crystal, space group, system, method, non-dissociative N2 adsorption energy with the RPBE functional [eV]
PrPdSn, Pnma, (101)-oriented surface, RPBE, -0.17